PBEsol+DMFT gives Al5CoNi3Pt (space group No. 139) an electronic heat capacity coefficient γ of 16.49 mJ/(mol K²).

PBEsol+DMFT gives Al4Co3Cu (space group No. 47) an electronic heat capacity coefficient γ of 19.784 mJ/(mol K²).

PBEsol+DMFT predicts that CMo4N2Si (space group No. 25) has an electronic heat capacity coefficient γ of 9.824 mJ/(mol K²).

PBEsol+DMFT predicts that KTe2Ti (space group No. 160) (at the lattice parameters of KZrTe2) has an electronic heat capacity coefficient γ of 27.460 mJ/(mol K²).

PBEsol+DMFT gives Pd2V3 (space group No. 139) an electronic heat capacity coefficient γ of 13.960 mJ/(mol K²).

PBEsol+DMFT gives AlMoNiW (space group No. 216) an electronic heat capacity coefficient γ of 9.436 mJ/(mol K²).

PBEsol+DMFT predicts that Au2CoCuSn2 (space group No. 71) (uniaxial strain ε = -1.5% along [100]) (remark: not the ground state) has an electronic heat capacity coefficient γ of 15.984 mJ/(mol K²).

PBEsol+DMFT gives STe3VW (space group No. 156) (at the lattice parameters of WMoSTe3) an electronic heat capacity coefficient γ of 23.748 mJ/(mol K²).